Computed values

Compound; Space group; Theory; Result; measured
CaPd2Au4; I4/mmm; PET-MAD-S 1.6 (machine-learned potential); "arithmetic mean of the Voigt and Reuss shear moduli 29.65 GPa; E_Hill 81.66 GPa; stiffness matrix element C11 142.0 GPa; stiffness matrix element C12 103.5 GPa; stiffness matrix element C13 80.34 GPa; stiffness matrix element C33 182.8 GPa"; -
HgZnS2 (mercury zinc sulfide); P3m1; DFT (PBEsol); "arithmetic mean of the Voigt and Reuss shear moduli 22.02 GPa; E_Hill 59.47 GPa; stiffness matrix element C11 90.19 GPa; stiffness matrix element C12 49.82 GPa; stiffness matrix element C13 48.59 GPa"; -
Ga5P2As2Sb; Imm2; PET-OMAD-S (machine-learned potential); "arithmetic mean of the Voigt and Reuss shear moduli 37.37 GPa; E_Hill 94.13 GPa; Voigt-Reuss-Hill Poisson ratio ν_VRH 0.259; empirical-model Hv 5.643 GPa; isotropic aggregate VP 4.791 km s⁻¹; polycrystalline transverse sound velocity 2.731 km s⁻¹"; -
ScCuB (scandium copper boride); Cmcm; PET-MAD-S 1.6 (machine-learned potential); "arithmetic mean of the Voigt and Reuss shear moduli 67.98 GPa; E_Hill 171.9 GPa; Voigt-Reuss-Hill Poisson ratio ν_VRH 0.264; isotropic aggregate VP 6.380 km s⁻¹; polycrystalline transverse sound velocity 3.611 km s⁻¹; θD^el 512.9 K"; -
MnWCo3 intermetallic; Cc; PET-OMat-S (machine-learned potential); "arithmetic mean of the Voigt and Reuss shear moduli 60.26 GPa; E_Hill 163.2 GPa; Voigt-Reuss-Hill Poisson ratio ν_VRH 0.354; isotropic aggregate VP 4.816 km s⁻¹; polycrystalline transverse sound velocity 2.291 km s⁻¹; θD^el 334.9 K"; -
ZrSc7As4; I-42m; PET-OMat-S (machine-learned potential); "arithmetic mean of the Voigt and Reuss shear moduli 50.80 GPa; E_Hill 127.5 GPa; stiffness matrix element C11 152.3 GPa; stiffness matrix element C12 39.21 GPa; stiffness matrix element C13 52.16 GPa; stiffness matrix element C33 195.0 GPa"; -
MgLu2B6 (magnesium lutetium boride); P6_3/mmc; MACE-MPA-0 (machine-learned potential); "arithmetic mean of the Voigt and Reuss shear moduli 152.3 GPa; E_Hill 356.5 GPa; Γ-point frequency of the computational cell's topmost phonon branch 689.1 cm-1; energy relative to the P6/mmm ordering with 67% unlike pairs -19.55 meV per atom; Voigt-Reuss-Hill Poisson ratio ν_VRH 0.170; isotropic aggregate VP 7.080 km s⁻¹"; -
beta-Sn3N4; -; PET-MAD-S 1.6 (machine-learned potential); "arithmetic mean of the Voigt and Reuss shear moduli 33.82 GPa; E_Hill 92.52 GPa; stiffness matrix element C11 151.3 GPa; stiffness matrix element C12 106.4 GPa; stiffness matrix element C13 71.86 GPa; stiffness matrix element C33 256.8 GPa"; Sn3N4 (γ, spinel, Fd-3m): shear modulus 64 GPa (nanoindentation)
MgNiCuZn; F-43m; PET-OMat-S (machine-learned potential); "arithmetic mean of the Voigt and Reuss shear moduli 28.39 GPa; E_Hill 77.96 GPa; stiffness matrix element C11 109.6 GPa; stiffness matrix element C12 98.50 GPa; stiffness matrix element C44 70.28 GPa; Voigt-Reuss-Hill Poisson ratio ν_VRH 0.373"; -
Nb2VMn; Fm-3m; MACE-MPA-0 (machine-learned potential); "arithmetic mean of the Voigt and Reuss shear moduli 55.02 GPa; E_Hill 150.8 GPa; stiffness matrix element C11 317.8 GPa; stiffness matrix element C12 131.3 GPa; stiffness matrix element C44 38.08 GPa; Voigt-Reuss-Hill Poisson ratio ν_VRH 0.370"; -
YZrNi4Ga2 intermetallic; P-6m2; MACE-MPA-0 (machine-learned potential); "arithmetic mean of the Voigt and Reuss shear moduli 55.50 GPa; E_Hill 143.7 GPa; stiffness matrix element C11 206.9 GPa; stiffness matrix element C12 95.40 GPa; stiffness matrix element C13 70.21 GPa; stiffness matrix element C33 172.3 GPa"; -
W2VSi6 (tungsten vanadium silicide); C222; PET-OMat-S (machine-learned potential); "arithmetic mean of the Voigt and Reuss shear moduli 137.5 GPa; E_Hill 336.2 GPa; Voigt-Reuss-Hill Poisson ratio ν_VRH 0.222; isotropic aggregate VP 6.892 km s⁻¹; polycrystalline transverse sound velocity 4.118 km s⁻¹; θD^el 571.9 K"; -
Sr2TiO3F2; P4/nmm; SevenNet-l3i5 (machine-learned potential); "arithmetic mean of the Voigt and Reuss shear moduli 35.06 GPa; E_Hill 93.04 GPa; stiffness matrix element C11 154.2 GPa; stiffness matrix element C12 62.96 GPa; stiffness matrix element C13 69.20 GPa; stiffness matrix element C33 106.4 GPa"; -
Ag3ClI2; Imm2; PET-MAD-S 1.6 (machine-learned potential); "arithmetic mean of the Voigt and Reuss shear moduli 1.90 GPa; E_Hill 5.55 GPa; Voigt-Reuss-Hill Poisson ratio ν_VRH 0.459; isotropic aggregate VP 2.187 km s⁻¹; polycrystalline transverse sound velocity 0.603 km s⁻¹; θD^el 64.23 K"; -
LuRb3Br4Cl2; P-1; DFT (PBEsol); "arithmetic mean of the Voigt and Reuss shear moduli 5.37 GPa; E_Hill 14.19 GPa; Γ-point frequency of the computational cell's topmost phonon branch 247.7 cm-1; mixing enthalpy with respect to R-3 Rb3LuCl6 and R-3 Rb3LuBr6 -6.595 meV per atom; Voigt-Reuss-Hill Poisson ratio ν_VRH 0.322; isotropic aggregate VP 2.345 km s⁻¹"; -
In2CS; P-4m2; PBE0+SOC; "arithmetic mean of the Voigt and Reuss shear moduli 41.18 GPa; E_Hill 107.2 GPa; stiffness matrix element C11 169.0 GPa; stiffness matrix element C12 30.57 GPa; stiffness matrix element C13 68.98 GPa; stiffness matrix element C33 134.4 GPa"; -
K2RbFrOCl2; I4mm; DFT (PBEsol); "arithmetic mean of the Voigt and Reuss shear moduli 7.00 GPa; E_Hill 18.37 GPa; stiffness matrix element C11 38.33 GPa; stiffness matrix element C12 8.09 GPa; stiffness matrix element C13 6.83 GPa"; -
CaCsH2F; P4/mmm; PET-MAD-S 1.6+D3(BJ) (machine-learned potential); "arithmetic mean of the Voigt and Reuss shear moduli 26.34 GPa; E_Hill 61.97 GPa; stiffness matrix element C11 62.27 GPa; stiffness matrix element C12 6.04 GPa; stiffness matrix element C13 13.70 GPa; stiffness matrix element C33 108.4 GPa"; -
V3Nb3Pt2 intermetallic; Pmm2; MACE-MPA-0 (machine-learned potential); "arithmetic mean of the Voigt and Reuss shear moduli 76.47 GPa; E_Hill 204.9 GPa; Voigt-Reuss-Hill Poisson ratio ν_VRH 0.340; isotropic aggregate VP 5.415 km s⁻¹; polycrystalline transverse sound velocity 2.667 km s⁻¹; θD^el 354.8 K"; -
Rb2CdPbTe4; P4/nbm; PET-OMat-S (machine-learned potential); "arithmetic mean of the Voigt and Reuss shear moduli 6.77 GPa; E_Hill 17.87 GPa; Γ-point frequency of the computational cell's topmost phonon branch 147.4 cm-1; energy difference ΔE with respect to the I-42m ordered configuration 4.648 meV per atom; Voigt-Reuss-Hill Poisson ratio ν_VRH 0.320; isotropic aggregate VP 2.197 km s⁻¹"; -
Mg2Zn4SSe2Te3; Pm; DFT (PBEsol); "arithmetic mean of the Voigt and Reuss shear moduli 20.21 GPa; E_Hill 53.60 GPa; Γ-point frequency of the computational cell's topmost phonon branch 334.9 cm-1; mixing enthalpy with respect to Pm Zn6SSe2Te3 and Pm Mg6SSe2Te3 17.89 meV per atom; Voigt-Reuss-Hill Poisson ratio ν_VRH 0.326; isotropic aggregate VP 4.075 km s⁻¹"; -
FeCo3Ni3 intermetallic; R3m; EAM (force field); "arithmetic mean of the Voigt and Reuss shear moduli 65.51 GPa; E_Hill 174.1 GPa; stiffness matrix element C11 292.1 GPa; stiffness matrix element C12 123.0 GPa; stiffness matrix element C13 94.52 GPa; stiffness matrix element C33 313.8 GPa"; -
CaNi5AlGa intermetallic; Cmcm; PET-OMat-S (machine-learned potential); "arithmetic mean of the Voigt and Reuss shear moduli 29.80 GPa; E_Hill 81.97 GPa; Voigt-Reuss-Hill Poisson ratio ν_VRH 0.376; isotropic aggregate VP 4.719 km s⁻¹; polycrystalline transverse sound velocity 2.107 km s⁻¹; θD^el 298.7 K"; -
Al2GaScInN5; Cm; PET-OMAD-S (machine-learned potential); "arithmetic mean of the Voigt and Reuss shear moduli 69.09 GPa; E_Hill 182.1 GPa; Γ-point frequency of the computational cell's topmost phonon branch 721.7 cm-1; mixing enthalpy with respect to Imm2 InGa2Al2N5 and Imm2 InSc2Al2N5 9.583 meV per atom; Voigt-Reuss-Hill Poisson ratio ν_VRH 0.318; isotropic aggregate VP 7.352 km s⁻¹"; -